DFT results

## NbMo2SiN2 [P4mm]
AM05 results
average DOS within approximately ±0.2 eV of the Fermi level: 0.739 states/eV per atom

## Ag4SrCS [P-6m2], on the lattice of Na4SrCS
PBEsol results
average DOS within approximately ±0.2 eV of the Fermi level: 0.376 states/eV per atom

## InAu6Sr2 [#225]
BLYP results
remark: doubtful
average DOS within approximately ±0.2 eV of the Fermi level: 0.242 states/eV per atom

## Mo3TaTi2 [#35]
PBEsol results
average DOS within approximately ±0.2 eV of the Fermi level: 1.196 states/eV per atom
Voigt–Reuss–Hill shear modulus: 62.50 GPa
Young's modulus (Voigt–Reuss–Hill average): 169.8 GPa
ħω_p (directional average): 5.891 eV
mean ρ_0 × λ over crystal directions: 6.756 10⁻¹⁶ Ω m²
ν_VRH: 0.358

## Ag7Cu2 [#162], at 12 gigapascals
rMS-RPBEl results
average DOS within approximately ±0.2 eV of the Fermi level: 0.230 states/eV per atom

## tungsten digermanide [#139], under biaxial strain of +2% in the (001) plane
PBEsol results
average DOS within approximately ±0.2 eV of the Fermi level: 0.264 states/eV per atom
average Fermi velocity: 4.238 10⁵ m/s
energy relative to the unstrained structure: 15.12 meV/atom
direction-averaged in-plane stress σ_ip (positive for tension): 7.872 GPa

## Ni6Sc2B [#225]
v2-sregTM results
average DOS within approximately ±0.2 eV of the Fermi level: 0.706 states/eV per atom

## ZnPt3V2 [#123]
rev-vdW-DF2 results
average DOS within approximately ±0.2 eV of the Fermi level: 0.618 states/eV per atom

## HfRu2P2 [I4/mmm]
HSE06 results
average DOS within approximately ±0.2 eV of the Fermi level: 0.261 states/eV per atom

## niobium gallium carbide [#166]
HSE06 results
average DOS within approximately ±0.2 eV of the Fermi level: 0.360 states/eV per atom
average Fermi velocity: 5.858 10⁵ m/s

## AlAg5, (11-20) surface slab, parent-cubic {110} orientation, with a thickness of about 9 Å
HSE06 results
average DOS within approximately ±0.2 eV of the Fermi level: 0.322 states/eV per atom

## AgAu4 [#12]
rMS-RPBEl results
average DOS within approximately ±0.2 eV of the Fermi level: 0.270 states/eV per atom

## In6Pd4Sr(100) [#121], 10.5 Å thin film
HSE06 results
average DOS within approximately ±0.2 eV of the Fermi level: 0.476 states/eV per atom

## Ti2SnSe6 [P-31m], +3.6% shear strain between [11-20] and [1-100]
rev-vdW-DF2 results
average DOS within approximately ±0.2 eV of the Fermi level: 0.394 states/eV per atom
energy relative to the unstrained structure: 2.287 meV/atom
shear stress: 0.896 GPa

## Ga2Fe2S5 [#164], +2.4% [11-20] uniaxial strain, lateral dimensions fixed
LDA results
remark: not the ground state
average DOS within approximately ±0.2 eV of the Fermi level: 0.954 states/eV per atom
spin polarisation near the Fermi level: -67.74 %
maximum local spin moment: 3.115 μ_B

## AlCo4Nb [#216], [001] axis strained uniaxially by -0.75%
PBEsol results
average DOS within approximately ±0.2 eV of the Fermi level: 1.229 states/eV per atom
energy relative to the unstrained structure: 0.455 meV/atom
axial stress under uniaxial loading (tensile positive): -1.665 GPa

## divanadium nitride [#141]
rMS-RPBEl results
average DOS within approximately ±0.2 eV of the Fermi level: 0.867 states/eV per atom

## AlFeMnMo [#216]
vdW-DF-C09 results
average DOS within approximately ±0.2 eV of the Fermi level: 0.416 states/eV per atom
average Fermi velocity: 2.029 10⁵ m/s
Voigt–Reuss–Hill shear modulus: 133.7 GPa
Young's modulus (Voigt–Reuss–Hill average): 341.6 GPa
elastic stiffness c11: 420.6 GPa
elastic stiffness c12: 172.9 GPa

## BaAuPb3 [I4mm]
MS0 results
average DOS within approximately ±0.2 eV of the Fermi level: 0.335 states/eV per atom

## Sn2Pd2Y [#129]
PBEsol results
average DOS within approximately ±0.2 eV of the Fermi level: 0.554 states/eV per atom

## Ti2HfSe(010) [#63], 14.6 Å thin film
PBEsol results
average DOS within approximately ±0.2 eV of the Fermi level: 0.994 states/eV per atom

## NbAl3 [Pm-3m]
r²SCAN+SOC results
average DOS within approximately ±0.2 eV of the Fermi level: 0.500 states/eV per atom
average Fermi velocity: 5.542 10⁵ m/s

## strontium superoxide [#15]
r2SCAN results
remark: doubtful: the average over energy may be far from the value at the Fermi level itself, and can even change the other way
average DOS within approximately ±0.2 eV of the Fermi level: 1.024 states/eV per atom

## CrRb3S4 [#217], using the Rb3CrSe4 cell parameters
r2SCAN results
average DOS within approximately ±0.2 eV of the Fermi level: 0.568 states/eV per atom
spin polarisation near the Fermi level: 100 %
maximum local spin moment: 1.189 μ_B

## Ru2Ga3 [I4/mmm], on the lattice of Ru2Al3
PBEsol results
average DOS within approximately ±0.2 eV of the Fermi level: 0.455 states/eV per atom
ħω_p (directional average): 4.524 eV
in-plane Drude plasma frequency: 4.864 eV
Drude ħω_p (c-axis component): 3.750 eV
mean ρ_0 × λ over crystal directions: 13.29 10⁻¹⁶ Ω m²
ρλ figure of merit for basal-plane transport: 11.72 10⁻¹⁶ Ω m²

## Ca2LaZn2Ga2 [R-3m], (11-20) surface, 6.6 Å film
r2SCAN results
average DOS within approximately ±0.2 eV of the Fermi level: 0.833 states/eV per atom

## IrRuY [#74], under biaxial strain of +1.5% in the (001) plane
r²SCAN+SOC results
average DOS within approximately ±0.2 eV of the Fermi level: 0.945 states/eV per atom
energy relative to the unstrained structure: 5.153 meV/atom
direction-averaged in-plane stress σ_ip (positive for tension): 3.087 GPa

## CaCuAl [P-6m2]
HSE06 results
average DOS within approximately ±0.2 eV of the Fermi level: 0.509 states/eV per atom
average Fermi velocity: 7.744 10⁵ m/s

## SnPdPt [#12]
PBEsol results
average DOS within approximately ±0.2 eV of the Fermi level: 0.475 states/eV per atom
Voigt–Reuss–Hill shear modulus: 38.78 GPa
Young's modulus (Voigt–Reuss–Hill average): 107.9 GPa
ν_VRH: 0.391
polycrystalline longitudinal elastic wave velocity v_l: 3.941 km/s
transverse acoustic velocity v_T in polycrystalline form: 1.670 km/s

## Ru6Ti2C [#225]
LAK results
average DOS within approximately ±0.2 eV of the Fermi level: 0.762 states/eV per atom

## HfCuN2 [#156]
HSE06 results
average DOS within approximately ±0.2 eV of the Fermi level: 0.599 states/eV per atom
average Fermi velocity: 3.338 10⁵ m/s

## Al5NiRh2Ru2(110) [#99], 8.4 Å thin film
PBEsol results
average DOS within approximately ±0.2 eV of the Fermi level: 0.535 states/eV per atom